At the DFT (r2SCAN) level, cubic HfTiMoPd (F4̄3m) shows a calculated band gap Eg of 0.00 eV. According to DFT (r2SCAN), YCo3Al2 (P6/mmm) has a density of states at the Fermi energy of 0.67 per eV per atom.